First-principles data

At the MACE-MPA-0 (machine-learned potential) level, CoCd<sub>3</sub>O<sub>4</sub> in Pm, #6 shows a volume of the unit cell of 125.4 Å³ and a number of atoms in the cell of 8.
At the r²SCAN level, YbAgSb in Pnma, #62 shows a volume of the unit cell (12 atoms) of 291.7 Å³.
According to r²SCAN, A15 V<sub>3</sub>Pd in Pm-3n, #223 has a volume of the unit cell of 110.6 Å³ and a number of formula units Z of 2.
At the r²SCAN level, AlIn<sub>3</sub>N<sub>4</sub> in P-43m, #215 shows a volume of the unit cell of 113.0 Å³ and a number of formula units Z of 1.
According to rev-vdW-DF2, HfSnS<sub>2</sub>Se<sub>2</sub> in P3m1, #156 has a volume of the unit cell of 144.8 Å³ and a number of formula units Z of 1.
At the BEEF-vdW level, Sc<sub>4</sub>In<sub>3</sub>N<sub>7</sub> in R3m, #160 shows a volume of the unit cell (hexagonal axes, 42 atoms) of 514.0 Å³.
According to GGA-PBEsol, Ga<sub>2</sub>AsSb in R3m, #160 has a volume of the unit cell (hexagonal axes) of 615.3 Å³ and a number of formula units Z of 6.
At the r2SCANh level, Mg<sub>7</sub>Al<sub>2</sub>O<sub>10</sub> in P-1, #2 shows a volume of the unit cell of 701.5 Å³ and a number of atoms in the cell of 76.
At the r²SCAN level, MnRh in Pm-3m, #221 shows a volume of the unit cell of 28.00 Å³, a number of atoms in the cell of 2 and a volume per atom of 14.00 Å³.
According to r²SCAN, LiPt<sub>2</sub>Cu in Imma, #74 has a volume of the unit cell (16 atoms) of 220.2 Å³ and a volume per atom of 13.76 Å³.
According to GGA-PBEsol, NbV<sub>2</sub>Ga<sub>3</sub>F<sub>18</sub> in P-1, #2 (remark: doubtful) has a volume of the unit cell (Z = 1) of 362.1 Å³.
According to r²SCAN, K<sub>3</sub>Na<sub>2</sub>CuF<sub>9</sub> in P2<sub>1</sub>/m, #11 has a volume of the unit cell (60 atoms) of 860.4 Å³.